Q: What does r2SCAN give for neutral Vac_Sb (site 1 of 2) in Sc6AsP2Sb3 (C2/m) (36-atom supercell, referenced to the pure elements)?
A: The E_f is 2.64 eV.

Task: estimate the r2SCAN+rVV10 result for neutral Vac_Ba in BaAu2S2 (I41/amd) (Ba-rich).
Answer: E_f 7.14 eV

Task: estimate the PBEsol result for neutral Vac_Cu (next to 2 Cu) in La3PdCu3 (Imm2) (35-atom supercell, referenced to the pure elements).
Answer: E_f 0.85 eV

Q: What does r2SCAN+rVV10 give for neutral Vac_Se in trigonal selenium (Se-rich)?
A: The E_f is 1.38 eV.

Q: What does HSE06 give for neutral Al_Rh (site 3 of 5) in Rh14CuAl (P4/mmm) (32-atom supercell, referenced to the pure elements) (remark: doubtful: it includes the strain energy of another functional's geometry)?
A: The E_f is -1.97 eV.

Q: What does r2SCAN give for a neutral P vacancy in SrNi5P3 (Cmcm) (site 8f at 0 0.38 0.54, P-rich)?
A: The E_f is 2.90 eV.

Task: estimate the vdW-DF2 result for neutral Co_Re in double perovskite Ba2CoReO6 (40-atom supercell, referenced to the pure elements) (remark: not the ground state; doubtful: it includes the strain energy of another functional's geometry).
Answer: E_f 2.78 eV

Q: What does AM05 give for neutral Te_In (site 1 of 2) in NiIn2Te4 (I-4) (35-atom supercell, referenced to the pure elements) (remark: doubtful: it includes the strain energy of another functional's geometry)?
A: The E_f is 1.15 eV.

Q: What does r2SCAN give for neutral Vac_N in La2GaN3 (C2/c) (Wyckoff position 4e at (0, 0.6, 0.25), N-rich limit)?
A: The E_f is 2.37 eV.

Q: What does MS-PBEl give for neutral Vac_Hf (8-fold site) in Hf5Pt3 (P63/mcm) (32-atom host supercell, Pt-rich regime) (remark: doubtful: it includes the strain energy of another functional's geometry)?
A: The E_f is -0.09 eV.

Task: estimate the PBEsol result for a neutral V-on-Ta antisite (site 2 of 2) in Ta4VN5 (P-6m2) (40-atom cell, from the pure elements).
Answer: E_f 0.14 eV

Q: What does SevenNet-0 (machine-learned potential) give for neutral Vac_O (next to 2 Ti) in SrMg2Ti2O7 (Imm2) (24-atom supercell, referenced to the pure elements)?
A: The E_f is 5.93 eV.

Task: estimate the PET-OMat-S (machine-learned potential) result for neutral Vac_Rh in RuRh3 (Pm-3m) (32-atom host supercell, Rh-rich regime).
Answer: E_f 2.27 eV

Task: estimate the r2SCAN result for neutral Vac_Mg in Mg3Ag2 (R-3m) (Mg-rich).
Answer: E_f 0.08 eV

Task: estimate the LDA result for a neutral Ru-on-Al antisite (11-fold site) in TiRuAl5 (P4/mmm) (28-atom cell, from the pure elements) (remark: doubtful: it includes the strain energy of another functional's geometry).
Answer: E_f 0.81 eV

Q: What does PET-MAD-S 1.6 (machine-learned potential) give for neutral P_Ga (site 1 of 5) in ordered Ga2.5Al0.5NP2 (Cm) (36-atom supercell, referenced to the pure elements) (remark: doubtful: the cell's symmetry or starting geometry may have kept it from a lower structure)?
A: The E_f is 1.72 eV.

Task: estimate the HSE06 result for neutral Y_Ga in Y3CuGa2Al3 (P31m) (27-atom supercell, referenced to the pure elements) (remark: doubtful: it includes the strain energy of another functional's geometry).
Answer: E_f 3.97 eV

Q: What does PBEsol+D3(BJ) give for a neutral Mg vacancy (site 2 of 2) in Mg2CdZnO4 (P4/mmm) (32-atom cell, from the pure elements) (remark: doubtful: it includes the strain energy of another functional's geometry)?
A: The E_f is 7.34 eV.

Q: What does r2SCAN give for neutral Vac_Fe in PrFeGe3 (I4mm) (Fe-rich)?
A: The E_f is 1.05 eV.

Q: What does PET-OMat-S (machine-learned potential) give for a neutral Au-on-In antisite in InAu2Sb (P-6m2) (32-atom cell, from the pure elements)?
A: The E_f is 0.83 eV.

Task: estimate the r2SCAN result for neutral Vac_Ni in Ni2Pd5Al8 (R-3m) (Ni-rich).
Answer: E_f 1.79 eV

Task: estimate the SG4 result for neutral Vac_Hf (next to 8 Cu) in Hf3RuCu2 (P4/mmm) (24-atom supercell, referenced to the pure elements) (remark: doubtful: it includes the strain energy of another functional's geometry).
Answer: E_f 2.68 eV

Q: What does BEEF-vdW give for neutral Vac_Fe in Zr4FeCo (I422) (24-atom supercell, referenced to the pure elements) (remark: doubtful: it includes the strain energy of another functional's geometry)?
A: The E_f is 1.56 eV.

Task: estimate the HSE06 result for a neutral Se interstitial in Sr2Cu2ZrSe5 (C2/m) (30-atom cell, from the pure elements) (remark: doubtful: it includes the strain energy of another functional's geometry).
Answer: E_f 1.52 eV